| Compound | Symmetry | Functional | Result |
|---|---|---|---|
| WRh2O6 | P42/mnm | r2SCAN | imaginary part of the interband dielectric function at 0.5 eV 0.32; imaginary part of the interband dielectric function at 0.75 eV 0.28; imaginary part of the interband dielectric function at 1 eV 0.28; imaginary part of the interband dielectric function at 1.25 eV 1.2; imaginary part of the interband dielectric function at 1.5 eV 3.8; imaginary part of the interband dielectric function at 2 eV 9.4 |
| Ag2RhMg8 | C2/m | r2SCAN | imaginary part of the interband dielectric function at 0.5 eV 95; imaginary part of the interband dielectric function at 0.75 eV 54; imaginary part of the interband dielectric function at 1 eV 37; imaginary part of the interband dielectric function at 1.25 eV 22; imaginary part of the interband dielectric function at 1.5 eV 16; imaginary part of the interband dielectric function at 2 eV 18 |
| MgRuGa5 | P4/mmm | r2SCAN | imaginary part of the interband dielectric function at 0.5 eV 68; imaginary part of the interband dielectric function at 0.75 eV 45; imaginary part of the interband dielectric function at 1 eV 35; imaginary part of the interband dielectric function at 1.25 eV 33; imaginary part of the interband dielectric function at 1.5 eV 32; imaginary part of the interband dielectric function at 2 eV 30 |
| Zn3HfSc2 | P4/mmm | r2SCAN | imaginary part of the interband dielectric function at 3 eV 13; imaginary part of the interband dielectric function at 5 eV 6.3 |
| Zn3Rh4Si | I4/mmm | r2SCAN | imaginary part of the interband dielectric function at 3 eV 12; imaginary part of the interband dielectric function at 5 eV 4.7 |
| ZrPt9Al2 | P4/mmm | r2SCAN | imaginary part of the interband dielectric function at 0.5 eV 26; imaginary part of the interband dielectric function at 0.75 eV 31; imaginary part of the interband dielectric function at 1 eV 29; imaginary part of the interband dielectric function at 1.25 eV 28; imaginary part of the interband dielectric function at 1.5 eV 25; imaginary part of the interband dielectric function at 2 eV 33 |
| Ti2AgN | Cmcm | r2SCAN | imaginary part of the interband dielectric function at 0.5 eV 67; imaginary part of the interband dielectric function at 0.75 eV 47; imaginary part of the interband dielectric function at 1 eV 38; imaginary part of the interband dielectric function at 1.25 eV 33; imaginary part of the interband dielectric function at 1.5 eV 29; imaginary part of the interband dielectric function at 2 eV 18 |
| Pd5LaCaGe2 | P4/mmm | r2SCAN | imaginary part of the interband dielectric function at 0.5 eV 47; imaginary part of the interband dielectric function at 0.75 eV 46; imaginary part of the interband dielectric function at 1 eV 31; imaginary part of the interband dielectric function at 1.25 eV 23; imaginary part of the interband dielectric function at 1.5 eV 18; imaginary part of the interband dielectric function at 2 eV 19 |
| Pd2IrY5 | Pbam | r2SCAN | imaginary part of the interband dielectric function at 3 eV 10; imaginary part of the interband dielectric function at 5 eV 6.3 |
| Y5Pt3 | P63/mcm | r2SCAN | imaginary part of the interband dielectric function at 0.5 eV 68; imaginary part of the interband dielectric function at 0.75 eV 55; imaginary part of the interband dielectric function at 1 eV 48; imaginary part of the interband dielectric function at 1.25 eV 29; imaginary part of the interband dielectric function at 1.5 eV 26; imaginary part of the interband dielectric function at 2 eV 18 |
| Sn6Ni4Mg | I-42m | r2SCAN | imaginary part of the interband dielectric function at 0.5 eV 130; imaginary part of the interband dielectric function at 0.75 eV 77; imaginary part of the interband dielectric function at 1 eV 34; imaginary part of the interband dielectric function at 1.25 eV 19; imaginary part of the interband dielectric function at 1.5 eV 16; imaginary part of the interband dielectric function at 2 eV 20 |
| Ni2NdB2C | I4/mmm | r2SCAN | imaginary part of the interband dielectric function at 0.5 eV 20; imaginary part of the interband dielectric function at 0.75 eV 9.7; imaginary part of the interband dielectric function at 1 eV 10; imaginary part of the interband dielectric function at 1.25 eV 12; imaginary part of the interband dielectric function at 1.5 eV 15; imaginary part of the interband dielectric function at 2 eV 18 |
| Al5Pd2Zr | I4/mmm | r2SCAN | imaginary part of the interband dielectric function at 0.5 eV 24; imaginary part of the interband dielectric function at 0.75 eV 20; imaginary part of the interband dielectric function at 1 eV 26; imaginary part of the interband dielectric function at 1.25 eV 28; imaginary part of the interband dielectric function at 1.5 eV 28; imaginary part of the interband dielectric function at 2 eV 27 |
| La5SiTe4 | I4/m | r²SCAN+rVV10 | imaginary part of the interband dielectric function at 3 eV 5.9; imaginary part of the interband dielectric function at 5 eV 10 |
| ZnCo4Hf | F-43m | r2SCAN | imaginary part of the interband dielectric function at 3 eV 16; imaginary part of the interband dielectric function at 5 eV 10 |
| GaNi2Ba | P63/mmc | r2SCAN | imaginary part of the interband dielectric function at 0.5 eV 56; imaginary part of the interband dielectric function at 0.75 eV 20; imaginary part of the interband dielectric function at 1 eV 13; imaginary part of the interband dielectric function at 1.25 eV 11; imaginary part of the interband dielectric function at 1.5 eV 14; imaginary part of the interband dielectric function at 2 eV 12 |
| Pt4Sc7La3 | C2/m | r2SCAN | imaginary part of the interband dielectric function at 0.5 eV 90; imaginary part of the interband dielectric function at 0.75 eV 53; imaginary part of the interband dielectric function at 1 eV 30; imaginary part of the interband dielectric function at 1.25 eV 26; imaginary part of the interband dielectric function at 1.5 eV 22; imaginary part of the interband dielectric function at 2 eV 18 |
| NiCoNb4 | P4/mcc | r2SCAN | imaginary part of the interband dielectric function at 3 eV 20; imaginary part of the interband dielectric function at 5 eV 12 |
| Mg2Cu2Ge | C2/c | r2SCAN | imaginary part of the interband dielectric function at 0.5 eV 62; imaginary part of the interband dielectric function at 0.75 eV 52; imaginary part of the interband dielectric function at 1 eV 35; imaginary part of the interband dielectric function at 1.25 eV 30; imaginary part of the interband dielectric function at 1.5 eV 24; imaginary part of the interband dielectric function at 2 eV 20 |
| PdYP | P63/mmc | r2SCAN | imaginary part of the interband dielectric function at 3 eV 8.0; imaginary part of the interband dielectric function at 5 eV 6.9 |
| Rh3Pd2Ga3 | Immm | r2SCAN | imaginary part of the interband dielectric function at 0.5 eV 65; imaginary part of the interband dielectric function at 0.75 eV 49; imaginary part of the interband dielectric function at 1 eV 37; imaginary part of the interband dielectric function at 1.25 eV 31; imaginary part of the interband dielectric function at 1.5 eV 25; imaginary part of the interband dielectric function at 2 eV 20 |
| MnCu3LiSe4 | P-43m | r2SCAN | imaginary part of the interband dielectric function at 0.5 eV 32; imaginary part of the interband dielectric function at 0.75 eV 11; imaginary part of the interband dielectric function at 1 eV 4.2; imaginary part of the interband dielectric function at 1.25 eV 1.4; imaginary part of the interband dielectric function at 1.5 eV 0.90; imaginary part of the interband dielectric function at 2 eV 1.5 |
| BiSb3 | R-3m | r²SCAN+rVV10 | imaginary part of the interband dielectric function at 3 eV 12; imaginary part of the interband dielectric function at 5 eV 4.5 |
| In2Au9La3 | Immm | r2SCAN | imaginary part of the interband dielectric function at 0.5 eV 90; imaginary part of the interband dielectric function at 0.75 eV 62; imaginary part of the interband dielectric function at 1 eV 47; imaginary part of the interband dielectric function at 1.25 eV 35; imaginary part of the interband dielectric function at 1.5 eV 24; imaginary part of the interband dielectric function at 2 eV 15 |